| Crystal | Symmetry | Functional | Remark | Result | measured |
|---|---|---|---|---|---|
| Hf2TiSe4Te2 | Cm | PBEsol+DMFT | - | electronic heat capacity coefficient 4.428 mJ/(mol K²) | - |
| CaMg3O4 | No. 47 | r2SCAN | - | constant-volume heat capacity (Cv, 50 K) 7.2 J/(mol K); constant-volume heat capacity (Cv, 100 K) 48.0 J/(mol K); constant-volume heat capacity (Cv, 200 K) 120.8 J/(mol K); constant-volume heat capacity (Cv, 298 K) 155.2 J/(mol K); constant-volume heat capacity (Cv, 600 K) 186.4 J/(mol K); constant-volume heat capacity (Cv, 1000 K) 194.4 J/(mol K) | - |
| Mg3RuO6 | R-3 | r2SCAN | - | lattice vibrational entropy at 50 K 6 J/(mol K); lattice vibrational entropy at 100 K 31 J/(mol K); lattice vibrational entropy at 200 K 103 J/(mol K); lattice vibrational entropy at 298 K 171 J/(mol K); lattice vibrational entropy at 600 K 320 J/(mol K); lattice vibrational entropy at 1000 K 441 J/(mol K) | - |
| RhV3 | No. 223 | r2SCAN | - | lattice vibrational entropy at 50 K 3.6 J/(mol K); lattice vibrational entropy at 100 K 23.6 J/(mol K); lattice vibrational entropy at 200 K 69.2 J/(mol K); lattice vibrational entropy at 298 K 103.6 J/(mol K); lattice vibrational entropy at 600 K 169.6 J/(mol K); lattice vibrational entropy at 1000 K 220.0 J/(mol K) | - |
| CuMn5Pt6 | No. 71 | r2SCAN | - | formation energy relative to the convex hull 0.0 meV atom⁻¹; cohesion energy 5.19 eV atom⁻¹; DOS(E_F) 0.18 per eV per atom; unrenormalised electronic heat capacity coefficient 5.2 mJ/(mol K²); density ρ 14.42 g/cm^3; ΔH_f (incl. SOC) -0.658 eV atom⁻¹ | - |
| La8Au2Zn | C2/m | r2SCAN | - | formation energy relative to the convex hull 12 meV atom⁻¹; cohesion energy 4.01 eV atom⁻¹; DOS(E_F) 1.02 per eV per atom; unrenormalised electronic heat capacity coefficient 26.5 mJ/(mol K²); density ρ 7.60 g/cm^3; ΔH_f (incl. SOC) -0.412 eV atom⁻¹ | - |
| B2CaS4 | No. 66 | r2SCAN | - | constant-volume heat capacity (Cv, 50 K) 20.3 J/(mol K); constant-volume heat capacity (Cv, 100 K) 58.8 J/(mol K); constant-volume heat capacity (Cv, 200 K) 107.1 J/(mol K); constant-volume heat capacity (Cv, 298 K) 133.7 J/(mol K); constant-volume heat capacity (Cv, 600 K) 161.7 J/(mol K); constant-volume heat capacity (Cv, 1000 K) 169.4 J/(mol K) | - |
| a-Zr72Fe28 (at.%) | - | r2SCAN | a learned potential made the glass | vibrational entropy at 300 K 4.65 k_B per atom; zero-point energy 25.4 meV atom⁻¹ | - |
| HfPd5In2 | I4/mmm | r2SCAN | - | formation energy relative to the convex hull 46 meV atom⁻¹; cohesion energy 4.64 eV atom⁻¹; DOS(E_F) 0.22 per eV per atom; unrenormalised electronic heat capacity coefficient 4.08 mJ/(mol K²); density ρ 11.76 g/cm^3; ΔH_f (incl. SOC) -0.680 eV atom⁻¹ | - |
| BiLiMg | No. 216 | a learned potential, harmonic, at constant volume, without any electrons' part, on a structure that the potential relaxed and DFT didn't | - | harmonic vibrational heat capacity at T = 298 K using a machine-learning force field (MLFF) 69.3 J/(mol K) | - |
| Al2Co2Y | No. 139 | r2SCAN | - | formation energy relative to the convex hull 110 meV atom⁻¹; cohesion energy 4.49 eV atom⁻¹; DOS(E_F) 0.68 per eV per atom; unrenormalised electronic heat capacity coefficient 8.00 mJ/(mol K²); density ρ 5.36 g/cm^3 | - |
| AsPSn2 | No. 38 | r2SCAN | - | formation energy relative to the convex hull 38 meV atom⁻¹; cohesion energy 3.22 eV atom⁻¹; DOS(E_F) 0.27 per eV per atom; unrenormalised electronic heat capacity coefficient 2.52 mJ/(mol K²); density ρ 6.02 g/cm^3; ΔH_f (incl. SOC) -0.021 eV atom⁻¹ | - |
| Mg4O5Sr | No. 59 | PET-MAD, harmonic, at constant volume, on a structure that the potential relaxed and DFT didn't | - | harmonic vibrational heat capacity at T = 298 K using a machine-learning force field (MLFF) 193 J/(mol K) | - |
| SrLaAsSe | R3m | r2SCAN+rVV10 | - | constant-volume heat capacity (Cv, 50 K) 41.6 J/(mol K); constant-volume heat capacity (Cv, 100 K) 76.8 J/(mol K); constant-volume heat capacity (Cv, 200 K) 93.2 J/(mol K); constant-volume heat capacity (Cv, 298 K) 96.8 J/(mol K); constant-volume heat capacity (Cv, 600 K) 99.2 J/(mol K); constant-volume heat capacity (Cv, 1000 K) 99.6 J/(mol K) | - |
| B3MnNb | No. 63 | r2SCAN | - | formation energy relative to the convex hull 3 meV atom⁻¹; cohesion energy 6.29 eV atom⁻¹; DOS(E_F) 0.27 per eV per atom; unrenormalised electronic heat capacity coefficient 3.20 mJ/(mol K²); density ρ 6.67 g/cm^3 | - |
| Pd3Sb4Sr2Ti | No. 115 | r2SCAN | - | formation energy relative to the convex hull 27 meV atom⁻¹; cohesion energy 3.90 eV atom⁻¹; DOS(E_F) 0.29 per eV per atom; unrenormalised electronic heat capacity coefficient 6.8 mJ/(mol K²); density ρ 7.17 g/cm^3; ΔH_f (incl. SOC) -0.821 eV atom⁻¹ | - |
| Ag3AuNb | No. 8 | PBEsol+DMFT | - | electronic heat capacity coefficient 18.305 mJ/(mol K²) | - |
| Bi12SnO20 | I23 | r2SCAN | - | lattice vibrational entropy at 50 K 142 J/(mol K); lattice vibrational entropy at 100 K 353 J/(mol K); lattice vibrational entropy at 200 K 700 J/(mol K); lattice vibrational entropy at 298 K 960 J/(mol K); lattice vibrational entropy at 600 K 1482 J/(mol K); lattice vibrational entropy at 1000 K 1891 J/(mol K) | - |
| tetragonal Bi2Pd | - | PBEsol | - | 298.15 K entropy 161.10 J/(mol K) | - |
| F8GaZn2 | No. 2 | r2SCAN+rVV10 | - | formation energy relative to the convex hull 113 meV atom⁻¹; cohesion energy 3.62 eV atom⁻¹; DOS(E_F) 0.41 per eV per atom; unrenormalised electronic heat capacity coefficient 10.7 mJ/(mol K²); density ρ 4.58 g/cm^3 | - |
| C54 TiSi2 | Fddd | r2SCAN, harmonic, at constant volume | - | molar heat capacity at constant volume at 298 K (harmonic, r²SCAN) 63.9 J/(mol K) | heat capacity = 65.5 J/(mol K) (298.15 K) |
| AlCa2Pd4Sn3 | No. 115 | r2SCAN | - | formation energy relative to the convex hull 72 meV atom⁻¹; cohesion energy 4.11 eV atom⁻¹; DOS(E_F) 0.51 per eV per atom; unrenormalised electronic heat capacity coefficient 12.1 mJ/(mol K²); density ρ 6.90 g/cm^3; ΔH_f (incl. SOC) -0.716 eV atom⁻¹ | - |
| Ba2IrSi | No. 160 | r2SCAN+rVV10 | - | formation energy relative to the convex hull 79 meV atom⁻¹; cohesion energy 4.75 eV atom⁻¹; DOS(E_F) 0.84 per eV per atom; unrenormalised electronic heat capacity coefficient 7.92 mJ/(mol K²); density ρ 5.96 g/cm^3; ΔH_f (incl. SOC) -0.527 eV atom⁻¹ | - |
| Sn3Sr3Zn2 | No. 63 | r2SCAN | - | formation energy relative to the convex hull 49 meV atom⁻¹; cohesion energy 2.88 eV atom⁻¹; DOS(E_F) 0.08 per eV per atom; unrenormalised electronic heat capacity coefficient 1.52 mJ/(mol K²); density ρ 5.48 g/cm^3; ΔH_f (incl. SOC) -0.616 eV atom⁻¹ | - |